Simulation summary

intermetallic V2RuIrRh8 in C2/m by optPBE-vdW -> cell volume (Z = 2) 336.4 Å³
intermetallic Y2Cu4Bi5 in I4/mmm by PBEsol -> cell volume (22 atoms) 497.3 Å³
BaRaTe6 (barium radium telluride) in P-4 by PBEsol -> cell volume (Z = 1) 270.2 Å³
LaAg2SbO2Se2 in P4mm by vdW-DF2 -> cell volume 175.7 Å³, number of atoms in the cell 8
dibismuth tritelluride in R-3m by PET-OMAD-S (machine-learned potential) -> cell volume (hexagonal axes) 484.1 Å³, number of atoms in the cell 15
LiGe2C4 in Amm2 by PBE -> cell volume 177.6 Å³, number of formula units Z 2
In4GaP3As2 in Imm2 by PET-OMAD-S (machine-learned potential) -> cell volume 506.0 Å³, number of formula units Z 2, volume per atom 25.30 Å³
Sc2NiBi in Amm2 by AM05 -> cell volume 164.2 Å³, number of atoms in the cell 8, volume per atom 20.53 Å³